Simulation summary

When Ra₂AmF₈ (C2/m) is calculated with r²SCAN, the other spins edge below the valence band top is 0.78 eV and the other spins edge above the conduction band bottom is 1.91 eV.
We ran r2SCAN+rVV10 on Sb(SO₄)₂ (P3̄m1) and found that its exfoliation energy is 27.6 meV/Å², its exfoliation energy is 61 meV/atom, its layer states at Fermi level is 0.18 per eV per atom, its layer work function is 7.87 eV and its layer thickness between outermost nuclei is 6.49 Å.
We ran r²SCAN on NiAuGa (C2/m) and found that its electrons per atom (filled shells, Ga 4p) is 2.4 and its band centre from the Fermi level (filled shells, Ga 4p) is -4.20 eV.
We ran r2SCAN+U on Sr₃Fe₂TiO₉ (P4/mmm) and found that its net magnetic moment is 0.53 μB/atom.
We ran r²SCAN on Ti₆Ge₂C (P3̄m1) and found that its density is 5.32 g/cm³, its energy above competing phases is 236 meV/atom, its cohesive energy is 5.30 eV/atom and its states at Fermi level is 0.72 per eV per atom.
We ran r2SCAN + spin-orbit coupling on LaCoAsO6 (C2) and found that its orbital moments (spins along [1 0 −0.69], Co) is 0.005 μB and its orbital moments (spins along b, Co) is 0.037 μB.
When NbVAl₂ (I4/mmm) is calculated with HSE, the lowest optical phonon at the zone centre (negative if imaginary) is 200.7 cm⁻¹.
When Sr₂AmNbO₆ (P2₁/c) is calculated with r²SCAN, the effective density of valence states at 300 K is 1.5e+20 per cm³, the distance to the next valence band of its spin is 0.00 eV and the distance to the valence top of the other spin is 2.56 eV.
When TiV4S8 (P63/mmc) is calculated with r²SCAN, the states at the Fermi level per eV per atom of its element (Ti 3d) is 1.31, the states at the Fermi level per eV per atom of its element (V 3d) is 0.40 and the states at the Fermi level per eV per atom of its element (S 3p) is 0.045.
We ran r²SCAN on an epsilon-AuSn₂(001) slab (Sn-terminated, with Au beneath) and found that its outer atoms move out from slab middle (Sn) is -0.13 Å.
We ran GGA-PBEsol on HfZrMoZn (P4mm) and found that its lowest optical phonon at the zone centre (negative if imaginary) is 97.07 cm⁻¹, its resistivity from phonons at 300 K (in the basal plane) is 25.16 μΩ cm, its resistivity from phonons at 300 K (along c) is 39.36 μΩ cm, its electron-phonon coupling constant λ is 0.622 and its electrons' mean free path at 300 K is 3.803 nm.
When K₁₅N₁₆O₁₆ClF₃₂ (P1) is calculated with r2SCANh, the formation energy is -1.36 eV/atom.
When CuAu₂Te₄ (C2/m) is calculated with r²SCAN, the width of hyperbolic range is 0.00 eV and the mean interband ε2 from 800 to 2500 nm is 51.
When a Li₂SnSe₃(101) slab (Cc) is calculated with r2SCAN+rVV10, the surface energy is 0.54 J/m2.
When Ni7PtGe8 (P-1) is calculated with r2SCAN, harmonic, the top of the phonon spectrum by r2SCAN is 281 cm⁻¹, the lowest phonon among the waves that double the cell (negative if imaginary) by r2SCAN is 51 cm⁻¹ and the ratio of the lowest phonon gap's upper edge to its lower by r2SCAN (1 if there is no gap) is 1.00.
When C₅H₆ClN₃O₂ (P1̄) is calculated with r2SCAN+rVV10, the elastic constant (C24) is -3.7 GPa, the elastic constant (C25) is -1.3 GPa, the elastic constant (C26) is 6.7 GPa, the elastic constant (C34) is 4.2 GPa, the elastic constant (C35) is 2.9 GPa and the elastic constant (C36) is 3.6 GPa.